Crystal, Space group, Theory, Result
anti-La2O3-type trimagnesium dinitride, -, DFT-PBEsol, unit-cell volume (5 atoms) 57.50 Å³
InBN₂, R3̄m, PW91, "unit-cell volume (hexagonal axes, Z = 3) 109.1 Å³; volume per atom 9.088 Å³"
YScInAlO₆, R3, DFT-PBE, unit-cell volume (hexagonal axes) 362.5 Å³; number of formula units Z 3
TaW₂VP₄, P6̄m2, DFT-PBEsol, unit-cell volume (Z = 1) 113.7 Å³; volume per atom 14.21 Å³
KCu₃S₂, C2/m, AM05, unit-cell volume 417.4 Å³; number of formula units Z 4
Mg₄SnB₂, Cm, DFT (r2SCAN), unit-cell volume (Z = 16) 1868 Å³
YScPdPt, Amm2, r2SCAN+SOC, unit-cell volume 163.3 Å³; number of atoms in the cell 8
La3Tl4Sn2, C2/m, TM, unit-cell volume 528.6 Å³; number of formula units Z 2